DFT results

Compound  Space group  Functional  Result
Ba2ZnN2  I4/mmm  PBE+D4  cell volume (10 atoms) 222.1 Å³
AlGaCu₂Te₄  I4̄  PBEsol+D3  cell volume 428.5 Å³; number of formula units Z 2
W₅AlTa₄  P4/mmm  GGA-PBEsol  cell volume (Z = 1) 162.7 Å³
Mo₂SrO₄  P1̄  r²SCAN  cell volume 361.5 Å³; number of formula units Z 4
ruthenium trioxide (RuO₃)  R3̄c  r²SCAN  cell volume (hexagonal axes) 262.3 Å³; number of atoms in the cell 24; volume per atom 10.93 Å³
ZrNbAl4  F-43m  GGA-PBEsol  cell volume (24 atoms) 394.2 Å³; volume per atom 16.43 Å³
SnCu₃Pt₄  I4/mmm  GGA-PBEsol  cell volume 227.2 Å³; number of atoms in the cell 16
PtS2  Fd-3m  HSE  cell volume (48 atoms) 994.6 Å³; volume per atom 20.72 Å³
W₂BaS₆  C2/m  HISS+SOC  cell volume (18 atoms) 448.8 Å³; volume per atom 24.93 Å³
Al₄FeHgO₈  F4̄3m  GGA-PBEsol  cell volume 574.8 Å³; number of atoms in the cell 56
Mo₂SiP  P4mm  r²SCAN-L  cell volume (Z = 1) 55.96 Å³; volume per atom 13.99 Å³
YCsO₂  P6₃/mmc  GGA-PBEsol  cell volume 143.0 Å³; number of atoms in the cell 8